Computed values

Within DFT-r2SCAN, cubic Ca$_{2}$Rh$_{2}$O$_{7}$ (space group Fd$\bar{3}$m) is found to have a wavelength at the reflectance minimum of 580 nm and a minimum reflectance of the dip of 11 %. A S-on-Zn antisite in 8H-ZnS (Wyckoff position 2b at (1/3, 2/3, 0.75)) was studied in DD-RSH-CAM, where its charge-state transition level (2-/1-) referenced to the VBM equals 2.73 eV and its charge-state transition level (2-/1-) under the CBM equals 1.37 eV. Within DFT-r2SCAN, tetragonal Y$_{2}$HfGe$_{2}$ (space group P4/mbm) is found to have a total spin moment M$_{spin}$ with spin–orbit coupling (SOC) of 0.21 μB per formula unit. Within DFT-r2SCAN, monoclinic LaYS$_{3}$ (space group P2$_{1}$/m) (at T = 300 K) is found to have a median heat-carrier speed in the most thermally conductive direction of 1.6 km/s and a median heat-carrier lifetime in the most thermally conductive direction of 5.3 ps. monoclinic Zr$_{3}$Ti$_{4}$NiSi$_{8}$ (space group Pm) was studied in DFT-r2SCAN, where its cell parameter a equals 5.133 angstrom, its b lattice parameter equals 3.711 angstrom and its c lattice constant equals 13.04 angstrom. Within r²SCAN+U, NiSnF6 (space group R-3) is found to have a largest magnetic moment from the spin density integrated over an atomic sphere of 1.76 μB. Within DFT-r2SCAN, tetragonal RaSrCu$_{2}$O$_{4}$ (space group P4/mmm) is found to have a net magnetization of 0.00 μB per atom. AcPa3O8 (space group #166) was studied in DFT-r2SCAN, where its net magnetization equals 0.14 T and its electron spin polarisation at ε$_{F}$ equals 100 %. monoclinic Ca$_{2}$PdGa$_{6}$ (space group C2/m) was studied in DFT-r2SCAN, where its minimum Pd–Ga interatomic distance equals 2.56 angstrom, its smallest gallium–gallium separation d$_{min}$ equals 2.62 angstrom and its minimum Ca–Ga interatomic distance equals 3.05 angstrom. tetragonal KBa$_{2}$O(PO$_{4}$) (space group I4/mcm) was studied in DFT-r2SCAN, where its formation energy equals -2.82 eV per atom. LuOF (space group P21/c) was studied in DFT-PBEsol, where its static dielectric constant κ equals 10.4. orthorhombic BaLaMg$_{2}$ (space group Pmm2) was studied in DFT-r2SCAN, where its DOS at the Fermi level equals 0.79 per eV per atom. Within DFT-r2SCAN, CuPt-ordered Ga2AsP (space group R3m) is found to have a highest longitudinal-optic (LO) polar mode frequency of 378 1/cm. cubic Sr$_{2}$HfTaO$_{6}$ (space group Fm$\bar{3}$m) was studied in DFT-r2SCAN, where its absorptive part of the interband relative permittivity at 0.5 eV equals 0.29, its absorptive part of the interband relative permittivity at 0.75 eV equals 0.08, its absorptive part of the interband relative permittivity at 1 eV equals 0.02, its absorptive part of the interband relative permittivity at 1.25 eV equals 0.01, its absorptive part of the interband relative permittivity at 1.5 eV equals 0.01 and its absorptive part of the interband relative permittivity at 2 eV equals 0.59. orthorhombic C$_{11}$H$_{6}$Li$_{2}$N$_{6}$O (space group Ima2) was studied in r²SCAN+rVV10, where its conduction-band effective mass equals 5.50 mₑ. Within WC, cubic SrAlO$_{3}$ (space group Pm$\bar{3}$m) (strained +4.5% in shear between [110] and [001]) is found to have a lowest zone-center optical phonon frequency (negative if imaginary) of 188.7 1/cm. Within r²SCAN with HSE06 band edges, a B-on-S antisite in monoclinic Tl$_{3}$BS$_{3}$ (space group P2$_{1}$/m) (4f site at (0.25, 0.59, 0.18)) is found to have a charge-state transition level (1+/3+) referenced to the VBM of 0.33 eV and a charge-state transition level (1+/3+) under the CBM of 1.43 eV. Within PET-MAD-S 1.6+D3(BJ) (machine-learned potential), orthorhombic FrLiZnTeSe (space group C222$_{1}$) is found to have a lowest zone-center optical phonon frequency (negative if imaginary) of 42.78 1/cm. Within r²SCAN with HSE06 band edges, an ErZn$_{12}$/CdTe(110) Schottky junction (remark: this method failed its lab check; 4f levels left out) is found to have an electron barrier height of 0.42 eV and a hole barrier height of 0.83 eV. Within DFT-HSE06, orthorhombic RuIr$_{2}$ (space group Immm) is found to have a computed energy band gap of 0.00 eV. Within DFT-r2SCAN, orthorhombic CsRbO$_{2}$ (space group C222$_{1}$) is found to have a harmonic mean of the directional hole effective masses of 4.557 mₑ, a highest Γ-point phonon frequency of the simulation cell of 825.3 1/cm and an alloy formation enthalpy from the Cmce parent compounds CsO and RbO of 6.354 meV atom⁻¹. cubic FeMo$_{2}$Mn (space group F$\bar{4}$3m) was studied in AM05, where its atomic volume equals 13.1 Å3/atom. rhombohedral Pu$_{2}$Br$_{4}$F (space group R$\bar{3}$m) was studied in r²SCAN+U, where its minimum Pu–F interatomic distance equals 2.26 angstrom and its minimum Pu–Br interatomic distance equals 3.10 angstrom. V3P (space group I-4) was studied in DFT-r2SCAN, where its partial DOS of V 3d states at E$_{F}$ per eV and V atom equals 0.87 and its partial DOS of P 3p states at E$_{F}$ per eV and P atom equals 0.047. Within DFT-HSE06, a vacant Sr site in trigonal SrZn$_{2}$As$_{2}$ (space group P$\bar{3}$m1) is found to have a charge-state transition level (1-/0) referenced to the VBM of 0.01 eV, a charge-state transition level (1-/0) under the CBM of 1.13 eV, a charge-state transition level (2-/1-) referenced to the VBM of 0.06 eV and a charge-state transition level (2-/1-) under the CBM of 1.08 eV. rhombohedral K$_{3}$Tl$_{3}$ZnF$_{8}$ (space group R$\bar{3}$m) was studied in DFT-r2SCAN, where its EFG tensor eigenvalue V$_{zz}$ for K equals 3.08 ×10²¹ V/m², its K-site field-gradient asymmetry parameter equals 0.47, its absolute value of the nuclear quadrupole coupling constant of potassium equals 4.49 MHz, its highest pure quadrupole resonance frequency of potassium equals 2.32 MHz, its EFG tensor eigenvalue V$_{zz}$ for Tl equals 11.0 ×10²¹ V/m² and its Tl-site field-gradient asymmetry parameter equals 0.63. orthorhombic YGaAl$_{2}$N$_{4}$ (space group Pmm2) was studied in DFT-r2SCAN, where its static dielectric constant κ equals 10.5. Ca4AsAt5 (space group C2/m) was studied in r²SCAN+rVV10, where its average QTAIM charge of Ca equals 1.47 e, its average QTAIM charge of As equals -2.05 e and its average QTAIM charge of At equals -0.76 e. Within r²SCAN+rVV10 with HSE06 band edges, P6$_{3}$/mmc Zn(10$\bar{1}$0)/R$\bar{3}$c TeO$_{3}$(01$\bar{1}$2) (remark: this method failed a lab check: a barrier's change between two metals on one substrate) is found to have an electron barrier height of -0.192 eV and a hole barrier height of 3.34 eV. WMn8Ru3 (space group P3m1) was studied in DFT-r2SCAN, where its largest magnetic moment from the spin density integrated over an atomic sphere equals 2.87 μB. Within DFT-r2SCAN, Pd3Au (space group Imm2) is found to have a ρ × λ (worst axis) of 11.0 ×10⁻¹⁶ Ω m² and a degree of spin polarization of the current of 11 %. Within PBE0, Si on Hf's site next to Ta on Hf's site in HfO2 (space group Pca21) (remark: some electrons of Si_Hf–Ta_Hf(-4) may be the host's own; the host may rearrange around Si_Hf–Ta_Hf(-4)) is found to have a charge-state transition level (4-/2-) referenced to the VBM of 5.84 eV.